DFT results

When Y2(CN2)NBr [Cmmm, #65] is calculated with PBEsol with ACBN0's U's, the mean U of the most electronegative anion's p shell by ACBN0 is 4.1 eV.